Calculated properties

TiFeGe₂ (No. 129) | r2SCAN meta-GGA | volume 15 Å³/atom